[r2SCAN+rVV10] trigonal Cs2PtC2(11-20)/monoclinic BiVO4(010) stack, lattice match 2: work of separation = 0.821 J m-2, minimum interfacial distance = 2.73 Å, interface dipole = -2.81 eV
[r2SCAN+rVV10] Fd-3m MgAl2O4(111) on P-3m1 Ba5Nb4O15(0001): work of separation = 2.40 J m-2, minimum interfacial distance = 1.89 Å, interface dipole = 0.723 eV
[r2SCAN+rVV10] tetragonal Cr5B3(001)/B2 TbMg(100) stack: work of separation = 4.18 J m-2, minimum interfacial distance = 2.74 Å, contact potential difference (CPD) = 2.54 eV
[r2SCAN+rVV10] trigonal CaMg2N2(0001)/rhombohedral RbLuO2(0001) stack: work of separation = 0.18 J m-2, minimum interfacial distance = 3.98 Å, interface dipole = 0.62 eV